Simulation summary

Crystal	Symmetry	System	Theory	Remark	Result
CaFe4Al8	I4/mmm	-	r²SCAN	-	bulk modulus K 103 GPa
LiMg4Os2H13	P63/mmc	interstitial Os	r2SCAN with HSE06 band edges	further charges may be stable	no. of unpaired electrons for defect charge +3 1; no. of unpaired electrons for defect charge +2 0.00; no. of unpaired electrons for defect charge 0 0.00; no. of unpaired electrons for defect charge -2 0.00